formula  symmetry  system  theory  remark  γel [mJ/(mol K²)]  measured
MoGa  No. 141  in the unit cell of CrGa  PBEsol+DMFT  -  3.170  -
Zr3V3SiAs2  P-62m  -  PBEsol+DMFT  -  84.420  -
TiAlMo5  Fmm2  -  PBEsol+DMFT  -  13.650  -
La3CoAl3Si2  No. 189  -  PBEsol+DMFT  -  8.748  -
SrTiPt2Al  No. 119  -  PBEsol+DMFT  -  15.525  -
CoNiGe(10-10) slab  No. 189  slab thickness = 11.4 Å  PBEsol+DMFT  -  24.969  -
Sc2NbZn  No. 123  -  PBEsol+DMFT  -  9.184  -
Zr6FeNi  Fmmm  -  PBEsol+DMFT  -  25.984  -
CoNi2Zn  No. 99  -  PBEsol+DMFT  -  50.12  -
CrMn2Co  Fm-3m  +0.8% biaxial strain in the (110) plane  PBEsol+DMFT  -  97.60  -
Au6NiBi  No. 123  in the unit cell of Pd6NiBi  PBEsol+DMFT  -  7.688  -
NbAu  No. 51  -  PBEsol+DMFT  -  3.804  -
MnGa2Al6  No. 189  P-62m site ordering, fraction of unlike pairs = 67%  PBEsol+DMFT  not the ground state  9.603  -
Zr2MoGe6  No. 21  -  PBEsol+DMFT  -  5.508  -
V2Fe3Sn3  No. 47  -  PBEsol+DMFT  -  127.44  -
alpha-Ti  -  ε_biax = +0.5% in the (11-20) plane  PBEsol+DMFT  -  2.722  unstrained Ti (hcp, P63/mmc): Sommerfeld coefficient 3.35 mJ/(mol K²) (specific heat)
SrYRu2Ge2  No. 99  in the unit cell of SrCaRu2Ge2  PBEsol+DMFT  -  10.920  -
ZrCo6P4  No. 187  +2.4% (10-10) biaxial strain, out-of-plane dimension fixed  PBEsol+DMFT  -  27.97  -
Ti2Ru(010) slab  No. 63  slab thickness = 6.6 Å  PBEsol+DMFT  -  12.543  -
Ru5CoNi2  No. 139  under an applied pressure of 4 GPa  PBEsol+DMFT  -  58.344  -
VSn4  No. 121  uniaxial strain ε = +1% along [100]  PBEsol+DMFT  -  15.155  -
Co2Ge2STe3  R3m  -  PBEsol+DMFT  -  13.528  -
Hf2TaV3C4  No. 164  -  PBEsol+DMFT  -  32.45  -
HfPdPtAu  No. 22  -  PBEsol+DMFT  -  2.768  -
HfVSi  No. 69  -  PBEsol+DMFT  -  4.446  -
ReVS4  No. 160  -  PBEsol+DMFT  -  18.864  -
Pt4Ni5(110) slab  No. 12  slab thickness = 6.7 Å  PBEsol+DMFT  -  109.08  -
TlTiSe2  C2/c  -  PBEsol+DMFT  -  23.852  -
AlB2-type CrB2  P6/mmm  +0.75% biaxial strain in the (11-20) plane  PBEsol+DMFT  -  19.503  unstrained CrB2 (P6/mmm): Sommerfeld coefficient 13.59 mJ/(mol K²)
HfRu2Si2  No. 139  -  PBEsol+DMFT  -  3.760  -
D022 WNi3  -  under an applied pressure of 5 GPa  PBEsol+DMFT  -  8.184  -
NbVSb4  No. 8  -  PBEsol+DMFT  -  2.772  -